First-principles data

When RbLiTiS3 (space group C2/c) is calculated with r²SCAN shifted to the HSE06 gap, the computed absorption edge offset above Eg is 0.00 eV, the absorption threshold for vertical transitions at α = 10 μm⁻¹ is 2.58 eV, the optical absorption coefficient for vertical transitions at a wavelength of 589 nm is 0.00 per μm and the ideal solar conversion efficiency of a 0.5 micron thick PV cell without phonon-assisted absorption is 19.6 %. We ran r²SCAN+rVV10 shifted to the HSE06 gap on rhombohedral Ra2PCl (space group No. 166) and found that its computed absorption edge offset above Eg is 0.01 eV, its absorption threshold for vertical transitions at α = 10 μm⁻¹ is 2.54 eV, its optical absorption coefficient for vertical transitions at a wavelength of 589 nm is 4.9 per μm and its ideal solar conversion efficiency of a 0.5 micron thick PV cell without phonon-assisted absorption is 24.6 %. When monoclinic FeSn2(BO3)2 (space group No. 12) is calculated with r²SCAN+U+rVV10 shifted to the HSE06 gap, the computed absorption edge offset above Eg is 0.44 eV, the absorption threshold for vertical transitions at α = 10 μm⁻¹ is 3.29 eV, the optical absorption coefficient for vertical transitions at a wavelength of 589 nm is 0.38 per μm and the ideal solar conversion efficiency of a 0.5 micron thick PV cell without phonon-assisted absorption is 14.3 %. When monoclinic Li3AgNp2S6 (space group No. 12) is calculated with r²SCAN shifted to the HSE06 gap, the computed absorption edge offset above Eg is 0.10 eV, the absorption threshold for vertical transitions at α = 10 μm⁻¹ is 1.73 eV, the optical absorption coefficient for vertical transitions at a wavelength of 589 nm is 13 per μm and the ideal solar conversion efficiency of a 0.5 micron thick PV cell without phonon-assisted absorption is 30.1 %. We ran r²SCAN+rVV10 shifted to the HSE06 gap on triclinic C24H37AuCl4O10 (space group No. 2) and found that its computed absorption edge offset above Eg is 1.40 eV, its absorption threshold for vertical transitions at α = 10 μm⁻¹ is 4.72 eV, its optical absorption coefficient for vertical transitions at a wavelength of 589 nm is 0.12 per μm and its ideal solar conversion efficiency of a 0.5 micron thick PV cell without phonon-assisted absorption is 6.4 %. We ran r²SCAN shifted to the HSE06 gap on orthorhombic LiAuS (space group No. 70) and found that its computed absorption edge offset above Eg is 0.10 eV, its absorption threshold for vertical transitions at α = 10 μm⁻¹ is 3.20 eV, its optical absorption coefficient for vertical transitions at a wavelength of 589 nm is 0.00 per μm and its ideal solar conversion efficiency of a 0.5 micron thick PV cell without phonon-assisted absorption is 14.1 %. We ran r²SCAN+rVV10 shifted to the HSE06 gap on monoclinic KIrCl6 (space group No. 15) and found that its computed absorption edge offset above Eg is 0.02 eV, its absorption threshold for vertical transitions at α = 10 μm⁻¹ is 1.64 eV, its optical absorption coefficient for vertical transitions at a wavelength of 589 nm is 25 per μm and its ideal solar conversion efficiency of a 0.5 micron thick PV cell without phonon-assisted absorption is 32.3 %. When orthorhombic Bi3InSe6 (space group No. 36) is calculated with r²SCAN+rVV10 shifted to the HSE06 gap, the computed absorption edge offset above Eg is 0.11 eV, the absorption threshold for vertical transitions at α = 10 μm⁻¹ is 1.78 eV, the optical absorption coefficient for vertical transitions at a wavelength of 589 nm is 29 per μm and the ideal solar conversion efficiency of a 0.5 micron thick PV cell without phonon-assisted absorption is 27.8 %. We ran r²SCAN+rVV10 shifted to the HSE06 gap on CsTl2U3S8 (space group Cm) and found that its computed absorption edge offset above Eg is 0.06 eV, its absorption threshold for vertical transitions at α = 10 μm⁻¹ is 1.56 eV, its optical absorption coefficient for vertical transitions at a wavelength of 589 nm is 7.5 per μm and its ideal solar conversion efficiency of a 0.5 micron thick PV cell without phonon-assisted absorption is 29.7 %. When orthorhombic SrBi2Te4 (space group No. 63) is calculated with r²SCAN+rVV10 shifted to the HSE06 gap, the computed absorption edge offset above Eg is 0.26 eV, the absorption threshold for vertical transitions at α = 10 μm⁻¹ is 1.54 eV, the optical absorption coefficient for vertical transitions at a wavelength of 589 nm is 44 per μm and the ideal solar conversion efficiency of a 0.5 micron thick PV cell without phonon-assisted absorption is 25.4 %. When rhombohedral Ba2CeFe2O6 (space group No. 166) is calculated with r²SCAN+U shifted to the HSE06 gap, the computed absorption edge offset above Eg is 0.41 eV, the absorption threshold for vertical transitions at α = 10 μm⁻¹ is 3.02 eV, the optical absorption coefficient for vertical transitions at a wavelength of 589 nm is 0.00 per μm and the ideal solar conversion efficiency of a 0.5 micron thick PV cell without phonon-assisted absorption is 6.6 %. We ran r²SCAN+rVV10 shifted to the HSE06 gap on monoclinic Tl3Pb2US6 (space group No. 12) and found that its computed absorption edge offset above Eg is 0.37 eV, its absorption threshold for vertical transitions at α = 10 μm⁻¹ is 2.88 eV, its optical absorption coefficient for vertical transitions at a wavelength of 589 nm is 0.00 per μm and its ideal solar conversion efficiency of a 0.5 micron thick PV cell without phonon-assisted absorption is 8.2 %. We ran r²SCAN shifted to the HSE06 gap on orthorhombic CaGeS2 (space group No. 31) and found that its computed absorption edge offset above Eg is 0.01 eV, its absorption threshold for vertical transitions at α = 10 μm⁻¹ is 2.19 eV, its optical absorption coefficient for vertical transitions at a wavelength of 589 nm is 9.6 per μm and its ideal solar conversion efficiency of a 0.5 micron thick PV cell without phonon-assisted absorption is 30.4 %. When GeAs2Te4 (space group Pnma) is calculated with r²SCAN+rVV10 shifted to the HSE06 gap, the computed absorption edge offset above Eg is 0.17 eV, the absorption threshold for vertical transitions at α = 10 μm⁻¹ is 1.12 eV, the optical absorption coefficient for vertical transitions at a wavelength of 589 nm is 92 per μm and the ideal solar conversion efficiency of a 0.5 micron thick PV cell without phonon-assisted absorption is 24.6 %. When monoclinic LiMnSc4S8 (space group No. 8) is calculated with r²SCAN shifted to the HSE06 gap, the computed absorption edge offset above Eg is 0.26 eV, the absorption threshold for vertical transitions at α = 10 μm⁻¹ is 1.34 eV, the optical absorption coefficient for vertical transitions at a wavelength of 589 nm is 7.4 per μm and the ideal solar conversion efficiency of a 0.5 micron thick PV cell without phonon-assisted absorption is 23.5 %. We ran r²SCAN+rVV10 shifted to the HSE06 gap on trigonal ordered Mg0.5Cd0.5Te (space group No. 156) and found that its computed absorption edge offset above Eg is 0.04 eV, its absorption threshold for vertical transitions at α = 10 μm⁻¹ is 3.28 eV, its optical absorption coefficient for vertical transitions at a wavelength of 589 nm is 0.00 per μm and its ideal solar conversion efficiency of a 0.5 micron thick PV cell without phonon-assisted absorption is 16.5 %.